First-principles data

Crystal  Space group  System  Functional  Result
La-Cu-In compound LaCu$_{10}$In  Pmmm, #47  neutral Cu-site vacancy (site 5 of 5), 24-atom cell  optB88-vdW  DOS near E$_{F}$ (about ±0.4 eV) 0.415 states/eV per atom
Co-Au-Cu-Bi compound CoAuCuBi$_{3}$  P$\bar{3}$m1, #164  on the lattice of CoAuCuSn3  r2SCAN  DOS near E$_{F}$ (about ±0.4 eV) 0.488 states/eV per atom
ZrNbSe$_{2}$Te$_{2}$  P2/m, #10  Te-site Cl, 1 in 8  r2SCAN+D3(BJ)  DOS near E$_{F}$ (about ±0.4 eV) 0.422 states/eV per atom
ordered WSe$_{1.2}$Te$_{0.8}$  P$\bar{3}$m1, #164  on the lattice of Pt5Se6Te4  HSE06  DOS near E$_{F}$ (about ±0.4 eV) 0.574 states/eV per atom
La$_{6}$SbPSe$_{4}$  C2/m, #12  -  r2SCAN  DOS near E$_{F}$ (about ±0.4 eV) 0.487 states/eV per atom
tantalum titanium vanadium carbide Ta$_{3}$TiV$_{2}$C$_{6}$  P3m1, #156  -  PBEsol  DOS near E$_{F}$ (about ±0.4 eV) 0.401 states/eV per atom
scandium selenide Sc$_{2}$Se  P6$_{3}$/mmc, #194  Se-site S, 1 in 8  MS0  DOS near E$_{F}$ (about ±0.4 eV) 1.204 states/eV per atom
ordered YSi$_{0.5}$Ge$_{0.5}$  Amm2, #38  1 + 1 superlattice  r2SCAN  DOS near E$_{F}$ (about ±0.4 eV) 0.473 states/eV per atom
gold silver indium antimonide Au$_{5}$Ag$_{2}$In$_{6}$Sb$_{2}$  P1, #1  -  r2SCAN  DOS near E$_{F}$ (about ±0.4 eV) 0.295 states/eV per atom
barium indium arsenide BaInAs  Pnma, #62  -  LDA  DOS near E$_{F}$ (about ±0.4 eV) 0.242 states/eV per atom
6R-tantalum disulphide  -  Ta-site Rh (site 1 of 2), 1 in 8  r2SCAN+D3(BJ)  DOS near E$_{F}$ (about ±0.4 eV) 0.427 states/eV per atom
TiRhCoGa  I-4m2  -  HSE06  DOS near E$_{F}$ (about ±0.4 eV) 0.243 states/eV per atom; maximum local spin moment 1.666 μ_B
rock-salt titanium(IV) carbide  Fm$\bar{3}$m, #225  -  r2SCAN-L  DOS near E$_{F}$ (about ±0.4 eV) 0.149 states/eV per atom
Ta-Cu-Au-Zn compound Ta$_{3}$CuAu$_{2}$Zn$_{6}$  Cmmm, #65  -  r2SCAN+rVV10  DOS near E$_{F}$ (about ±0.4 eV) 0.344 states/eV per atom
Heusler YAg$_{2}$In  -  -  r2SCAN  DOS near E$_{F}$ (about ±0.4 eV) 0.338 states/eV per atom
Ti3W  Cmcm  -  PBEsol  DOS near E$_{F}$ (about ±0.4 eV) 1.515 states/eV per atom
Fe-Pd-Ni compound FePdNi$_{4}$  P$\bar{3}$m1, #164  2 + 2 superlattice  PBEsol+SOC  DOS near E$_{F}$ (about ±0.4 eV) 1.331 states/eV per atom; maximum local spin moment 2.522 μ_B; largest single-atom μ$_{orb}$ (magnitude) 0.064 μ_B
Cu4PbSiS4Se2  Cm  -3.6% (001) biaxial strain, out-of-plane dimension fixed  LDA  DOS near E$_{F}$ (about ±0.4 eV) 0.283 states/eV per atom
ordered Hf$_{0.5}$Zr$_{0.5}$Cr$_{2}$  F$\bar{4}$3m, #216  -  HSE06  DOS near E$_{F}$ (about ±0.4 eV) 0.499 states/eV per atom
Zr-Ru-Li-Zn compound Zr$_{6}$Ru$_{2}$LiZn$_{3}$  I4mm, #107  -  r2SCAN  DOS near E$_{F}$ (about ±0.4 eV) 0.569 states/eV per atom; Hill shear modulus 53.42 GPa; E$_{VRH}$ 139.8 GPa; formation energy referenced to the P4/mmm phases of Zr$_{3}$RuZn$_{2}$ and Zr$_{3}$RuLi$_{2}$ -24.54 meV atom⁻¹; Poisson's ratio (Hill) 0.309; v$_{L}$ (polycrystal) 5.132 km s⁻¹
hafnium germanide Hf$_{3}$Ge  P1, #1  -  r2SCAN  DOS near E$_{F}$ (about ±0.4 eV) 0.789 states/eV per atom
Lu-Cr-Al compound LuCr$_{4}$Al$_{8}$  I4/mmm, #139  -  BLYP  DOS near E$_{F}$ (about ±0.4 eV) 0.753 states/eV per atom; spin polarisation in the vicinity of the Fermi level -0.24 %
W$_{3}$Mo$_{2}$Ge$_{2}$Si$_{8}$  C2/m, #12  -  PBEsol  DOS near E$_{F}$ (about ±0.4 eV) 0.146 states/eV per atom; Hill shear modulus 187.8 GPa; E$_{VRH}$ 438.2 GPa; Poisson's ratio (Hill) 0.166; v$_{L}$ (polycrystal) 7.205 km s⁻¹; v$_{t}$ (polycrystal) 4.558 km s⁻¹
zirconium titanium carbide ZrTi$_{5}$C$_{6}$  P4/mmm, #123  -  HSE12  DOS near E$_{F}$ (about ±0.4 eV) 0.091 states/eV per atom